First-principles data

DFT (r2SCAN) predicts that Ti$_{6}$IrPd$_{5}$ (space group Immm) has an average Bader charge of Ti of 1.31 e, an average Bader charge of Ir of -1.84 e and an average Bader charge of Pd of -1.21 e. DFT (r2SCAN) predicts that Cs$_{2}$TcOF$_{5}$ (space group I4mm) has an average Bader charge of Cs of 0.94 e, an average Bader charge of Tc of 2.51 e, an average Bader charge of O of -0.85 e and an average Bader charge of F of -0.71 e. DFT (r2SCAN) predicts that Cs$_{2}$RbLaF$_{6}$ (space group P2$_{1}$/c) has an average Bader charge of Cs of 0.92 e, an average Bader charge of Rb of 0.90 e, an average Bader charge of La of 2.31 e and an average Bader charge of F of -0.84 e. r2SCAN+U+rVV10 predicts that NaTlNiCl6 (space group P-31c) has an average Bader charge of Na of 0.89 e, an average Bader charge of Tl of 1.41 e, an average Bader charge of Ni of 1.19 e and an average Bader charge of Cl of -0.58 e. r2SCAN+rVV10 gives Ba$_{2}$CuAs$_{2}$ (space group C2/m) an average Bader charge of Ba of 1.27 e, an average Bader charge of Cu of -0.07 e and an average Bader charge of As of -1.23 e. DFT (r2SCAN) predicts that Li$_{6}$Au$_{5}$Cd (space group Immm) has an average Bader charge of Li of 0.86 e, an average Bader charge of Au of -1.01 e and an average Bader charge of Cd of -0.10 e. DFT (r2SCAN) gives Zr6Co2Ir (space group Immm) an average Bader charge of Zr of 1.08 e, an average Bader charge of Co of -1.84 e and an average Bader charge of Ir of -2.83 e. DFT (r2SCAN) gives Li$_{2}$SrBe$_{4}$O$_{6}$ (space group P4/ncc) an average Bader charge of Li of 0.89 e, an average Bader charge of Sr of 1.61 e, an average Bader charge of Be of 1.75 e and an average Bader charge of O of -1.73 e. r2SCAN+U predicts that Li6FeO4 (space group P42/nmc) has an average Bader charge of Li of 0.88 e, an average Bader charge of Fe of 1.26 e and an average Bader charge of O of -1.63 e. DFT (r2SCAN) gives TiPd$_{4}$Al$_{3}$ (space group R$\bar{3}$m) an average Bader charge of Ti of 1.52 e, an average Bader charge of Pd of -1.65 e and an average Bader charge of Al of 1.69 e. DFT (r2SCAN) gives Sc$_{2}$CoPt (space group Fm$\bar{3}$m) an average Bader charge of Sc of 1.58 e, an average Bader charge of Co of -0.86 e and an average Bader charge of Pt of -2.31 e. DFT (r2SCAN) gives Ca2Rh2Zn3Ga (space group Cm) an average Bader charge of Ca of 1.38 e, an average Bader charge of Rh of -1.11 e, an average Bader charge of Zn of -0.15 e and an average Bader charge of Ga of -0.08 e.